r²SCAN+rVV10 gives K2TiSnCl8 (P2/m) a field gradient Vzz (K) of -1.75 ×10²¹ V/m², a field gradient's asymmetry (K) of 0.23, a quadrupole coupling size (K) of 2.56 MHz, a highest NQR line (K) of 1.29 MHz, a field gradient Vzz (Ti) of 0.55 ×10²¹ V/m² and a field gradient's asymmetry (Ti) of 0.40.
r²SCAN gives V2FePd5 (Pbam, No. 55) a field gradient Vzz (V) of -1.25 ×10²¹ V/m², a field gradient's asymmetry (V) of 0.60, a quadrupole coupling size (V) of 1.58 MHz, a highest NQR line (V) of 0.325 MHz, a field gradient Vzz (Fe) of 1.19 ×10²¹ V/m² and a field gradient's asymmetry (Fe) of 0.09.
r²SCAN predicts that La3Ag4Sn2 (C2/m, No. 12) has a field gradient Vzz (Sn) of 1.33 ×10²¹ V/m² and a field gradient's asymmetry (Sn) of 0.61.
r²SCAN gives CaLaNi2As2 (P-3m1, No. 164) a field gradient Vzz (Ca) of -0.84 ×10²¹ V/m², a field gradient's asymmetry (Ca) of 0.00, a quadrupole coupling size (Ca) of 0.831 MHz, a highest NQR line (Ca) of 0.178 MHz, a field gradient Vzz (La) of -4.79 ×10²¹ V/m² and a field gradient's asymmetry (La) of 0.00.
r²SCAN gives La2MnRh4As3 (P-4m2, No. 115) a field gradient Vzz (La) of 1.68 ×10²¹ V/m², a field gradient's asymmetry (La) of 0.11, a quadrupole coupling size (La) of 8.38 MHz, a highest NQR line (La) of 1.79 MHz, a field gradient Vzz (Mn) of 2.61 ×10²¹ V/m² and a field gradient's asymmetry (Mn) of 0.00.
r²SCAN gives Ca5Sn2 (Cccm, No. 66) a field gradient Vzz (Sn) of -2.40 ×10²¹ V/m² and a field gradient's asymmetry (Sn) of 0.44.
r²SCAN gives ZrTiAsP (P-6m2) a field gradient Vzz (Zr) of -2.40 ×10²¹ V/m², a field gradient's asymmetry (Zr) of 0.00, a quadrupole coupling size (Zr) of 10.2 MHz, a highest NQR line (Zr) of 3.06 MHz, a field gradient Vzz (Ti) of -1.80 ×10²¹ V/m² and a field gradient's asymmetry (Ti) of 0.00.
r²SCAN gives Cs2CuAl3F12 (R-3m, No. 166) a field gradient Vzz (Cs) of -0.70 ×10²¹ V/m², a field gradient's asymmetry (Cs) of 0.00, a quadrupole coupling size (Cs) of 0.058 MHz, a highest NQR line (Cs) of 0.013 MHz, a field gradient Vzz (Cu) of 0.57 ×10²¹ V/m² and a field gradient's asymmetry (Cu) of 0.00.
r²SCAN predicts that La3MgPd8 (R3m, No. 160) has a field gradient Vzz (Mg) of -0.46 ×10²¹ V/m², a field gradient's asymmetry (Mg) of 0.00, a quadrupole coupling size (Mg) of 2.20 MHz and a highest NQR line (Mg) of 0.659 MHz.
r²SCAN predicts that La12Ni6Zn (Im-3) has a field gradient Vzz (La) of -6.53 ×10²¹ V/m², a field gradient's asymmetry (La) of 0.41, a quadrupole coupling size (La) of 32.5 MHz, a highest NQR line (La) of 6.85 MHz, a field gradient Vzz (Ni) of 6.73 ×10²¹ V/m² and a field gradient's asymmetry (Ni) of 0.49.
r²SCAN+rVV10 gives Y3In3HfSe8 (R-3m, No. 166) a field gradient Vzz (Hf) of -2.50 ×10²¹ V/m², a field gradient's asymmetry (Hf) of 0.00, a quadrupole coupling size (Hf) of 204 MHz and a highest NQR line (Hf) of 43.6 MHz.
r²SCAN+rVV10 gives Ba4GaBr3 (P2/c) a field gradient Vzz (Ga) of 3.07 ×10²¹ V/m², a field gradient's asymmetry (Ga) of 0.27, a quadrupole coupling size (Ga) of 12.7 MHz and a highest NQR line (Ga) of 6.41 MHz.
r²SCAN gives BaCa2Zn2Si2 (R-3m) a field gradient Vzz (Ba) of -5.85 ×10²¹ V/m², a field gradient's asymmetry (Ba) of 0.00, a quadrupole coupling size (Ba) of 33.4 MHz, a highest NQR line (Ba) of 16.7 MHz, a field gradient Vzz (Ca) of 2.09 ×10²¹ V/m² and a field gradient's asymmetry (Ca) of 0.00.
r²SCAN+rVV10 gives Sr2AgUS5 (Cmc21, No. 36) a field gradient Vzz (Ag) of 12.0 ×10²¹ V/m² and a field gradient's asymmetry (Ag) of 0.89.
r²SCAN+rVV10 predicts that C14H12B2F8N2O2 (P21/c, No. 14) has a field gradient Vzz (B) of -0.068 ×10²¹ V/m², a field gradient's asymmetry (B) of 0.85, a quadrupole coupling size (B) of 0.067 MHz, a highest NQR line (B) of 0.037 MHz, a field gradient Vzz (O) of -18.7 ×10²¹ V/m² and a field gradient's asymmetry (O) of 0.36.
r²SCAN gives Nd4Mg3Co2 (P2/m, No. 10) a field gradient Vzz (Co) of 3.73 ×10²¹ V/m², a field gradient's asymmetry (Co) of 0.42, a quadrupole coupling size (Co) of 37.9 MHz and a highest NQR line (Co) of 7.97 MHz.